{"compound": "YOBr", "space_group": "R-3m", "method": "r²SCAN+rVV10", "convex hull distance ΔE_hull [meV atom⁻¹]": 20, "cohesive energy [eV per atom]": 6.14, "mass per unit volume [g/cm3]": 4.92}